r2SCAN+SOC run on Ag5YSr2S6 (space group C2/m, monoclinic) finished: spin-orbit-induced spin splitting in the valence band = 0.00 meV, coefficient α of the SOC-induced valence-band spin splitting = 0.00 eV Å, conduction-band spin splitting Δc = 0.00 meV, linear spin-splitting coefficient of the conduction band = 0.00 eV Å
r2SCAN+SOC run on C6H5N5 (space group Cc, monoclinic) finished: spin-orbit-induced spin splitting in the valence band = 0.00 meV, conduction-band spin splitting Δc = 0.00 meV
r2SCAN+SOC run on Y3Li4AsS8 (space group R-3m, rhombohedral) finished: spin-orbit-induced spin splitting in the valence band = 0.00 meV, coefficient α of the SOC-induced valence-band spin splitting = 0.00 eV Å, conduction-band spin splitting Δc = 0.00 meV, linear spin-splitting coefficient of the conduction band = 0.00 eV Å
r2SCAN+SOC run on CdCu2SiTeS3 (space group Cm, monoclinic) finished: spin-orbit-induced spin splitting in the valence band = 7 meV, conduction-band spin splitting Δc = 0.00 meV, linear spin-splitting coefficient of the conduction band = 0.22 eV Å
r2SCAN+SOC run on Li2IBr·2H2O (space group Pmm2, orthorhombic) finished: spin-orbit-induced spin splitting in the valence band = 0.00 meV, conduction-band spin splitting Δc = 0.00 meV
r2SCAN+SOC run on Mg3CaBr8 (space group R-3m, rhombohedral) finished: spin-orbit-induced spin splitting in the valence band = 0.00 meV, coefficient α of the SOC-induced valence-band spin splitting = 0.00 eV Å, conduction-band spin splitting Δc = 0.00 meV, linear spin-splitting coefficient of the conduction band = 0.00 eV Å
r2SCAN+SOC run on C9H7NO4 (space group P21, monoclinic) finished: spin-orbit-induced spin splitting in the valence band = 0.00 meV, conduction-band spin splitting Δc = 0.00 meV
r2SCAN+SOC run on SnBiSbO6 (space group P-31c, trigonal) finished: spin-orbit-induced spin splitting in the valence band = 0.00 meV, coefficient α of the SOC-induced valence-band spin splitting = 0.00 eV Å, conduction-band spin splitting Δc = 0.00 meV, linear spin-splitting coefficient of the conduction band = 0.00 eV Å
r2SCAN+SOC run on Lu2S3 (lutetium(III) sulfide) (space group Pnma, orthorhombic) finished: spin-orbit-induced spin splitting in the valence band = 0.00 meV, coefficient α of the SOC-induced valence-band spin splitting = 0.00 eV Å, conduction-band spin splitting Δc = 0.00 meV, linear spin-splitting coefficient of the conduction band = 0.00 eV Å
r2SCAN+SOC run on Pt3V2S8 (space group Pbam) finished: spin-orbit-induced spin splitting in the valence band = 0.00 meV, coefficient α of the SOC-induced valence-band spin splitting = 0.00 eV Å, conduction-band spin splitting Δc = 0.00 meV, linear spin-splitting coefficient of the conduction band = 0.00 eV Å
r2SCAN+SOC run on BiLa3Se6 (space group Cmc21, orthorhombic) finished: spin-orbit-induced spin splitting in the valence band = 0.00 meV, coefficient α of the SOC-induced valence-band spin splitting = 0.13 eV Å, conduction-band spin splitting Δc = 120 meV, linear spin-splitting coefficient of the conduction band = 0.72 eV Å
r2SCAN+SOC run on NaSbBr4 (space group C2/c, monoclinic) finished: spin-orbit-induced spin splitting in the valence band = 0.00 meV, coefficient α of the SOC-induced valence-band spin splitting = 0.00 eV Å, conduction-band spin splitting Δc = 0.00 meV, linear spin-splitting coefficient of the conduction band = 0.00 eV Å
r2SCAN+SOC run on C7H6BFO3 (space group P-1, triclinic) finished: spin-orbit-induced spin splitting in the valence band = 0.00 meV, coefficient α of the SOC-induced valence-band spin splitting = 0.00 eV Å, conduction-band spin splitting Δc = 0.00 meV, linear spin-splitting coefficient of the conduction band = 0.00 eV Å
r2SCAN+SOC run on Sn2Sr3O7 (space group Cmcm, orthorhombic) finished: spin-orbit-induced spin splitting in the valence band = 0.00 meV, coefficient α of the SOC-induced valence-band spin splitting = 0.00 eV Å, conduction-band spin splitting Δc = 0.00 meV, linear spin-splitting coefficient of the conduction band = 0.00 eV Å
r2SCAN+SOC run on CsPbI2F (space group P4/mmm) finished: spin-orbit-induced spin splitting in the valence band = 0.00 meV, coefficient α of the SOC-induced valence-band spin splitting = 0.00 eV Å, conduction-band spin splitting Δc = 0.00 meV, linear spin-splitting coefficient of the conduction band = 0.00 eV Å
r2SCAN+SOC run on U3ThCs2O12 (space group R-3m, rhombohedral) finished: spin-orbit-induced spin splitting in the valence band = 0.00 meV, coefficient α of the SOC-induced valence-band spin splitting = 0.00 eV Å, conduction-band spin splitting Δc = 0.00 meV, linear spin-splitting coefficient of the conduction band = 0.00 eV Å
r2SCAN+SOC run on Y2CSe (space group P63/mmc, hexagonal) finished: spin-orbit-induced spin splitting in the valence band = 0.00 meV, coefficient α of the SOC-induced valence-band spin splitting = 0.00 eV Å, conduction-band spin splitting Δc = 0.00 meV, linear spin-splitting coefficient of the conduction band = 0.00 eV Å
r2SCAN+SOC run on NbTiYO6 (space group P21/c, monoclinic) finished: spin-orbit-induced spin splitting in the valence band = 0.00 meV, coefficient α of the SOC-induced valence-band spin splitting = 0.00 eV Å, conduction-band spin splitting Δc = 0.00 meV, linear spin-splitting coefficient of the conduction band = 0.00 eV Å
r2SCAN+SOC run on Na3PO3Se (space group R3c) finished: spin-orbit-induced spin splitting in the valence band = 18 meV, conduction-band spin splitting Δc = 0.00 meV
r2SCAN+SOC run on ZnRb2O2 (space group P21/c, monoclinic) finished: spin-orbit-induced spin splitting in the valence band = 0.00 meV, coefficient α of the SOC-induced valence-band spin splitting = 0.00 eV Å, conduction-band spin splitting Δc = 0.00 meV, linear spin-splitting coefficient of the conduction band = 0.00 eV Å
r2SCAN+SOC run on YTeBr (space group Pmmn, orthorhombic) finished: spin-orbit-induced spin splitting in the valence band = 0.00 meV, coefficient α of the SOC-induced valence-band spin splitting = 0.00 eV Å, conduction-band spin splitting Δc = 0.00 meV, linear spin-splitting coefficient of the conduction band = 0.00 eV Å
r2SCAN+SOC run on CaMo2O11Se2 (space group P-1, triclinic) finished: spin-orbit-induced spin splitting in the valence band = 0.00 meV, coefficient α of the SOC-induced valence-band spin splitting = 0.00 eV Å, conduction-band spin splitting Δc = 0.00 meV, linear spin-splitting coefficient of the conduction band = 0.00 eV Å
r2SCAN+SOC run on TlSeO2F (space group P21/m, monoclinic) finished: spin-orbit-induced spin splitting in the valence band = 0.00 meV, coefficient α of the SOC-induced valence-band spin splitting = 0.00 eV Å, conduction-band spin splitting Δc = 0.00 meV, linear spin-splitting coefficient of the conduction band = 0.00 eV Å
r2SCAN+SOC run on PaCs3Te4 (space group Cmmm, orthorhombic) finished: spin-orbit-induced spin splitting in the valence band = 0.00 meV, coefficient α of the SOC-induced valence-band spin splitting = 0.00 eV Å, conduction-band spin splitting Δc = 0.00 meV, linear spin-splitting coefficient of the conduction band = 0.00 eV Å